Simulation summary

Ca5Fe2N4 [P4/ncc] by r2SCAN meta-GGA -> cell volume (Z = 4) 799.5 Å³
V2AuAl [I4/mmm] by HSE06 hybrid DFT -> unit cell volume 114.0 Å³, number of atoms in the cell 8